Simulation summary

Q: What does HSE06 hybrid DFT give for RbNiInBr6 [P312]?
A: The calculated Eg is 3.82 eV.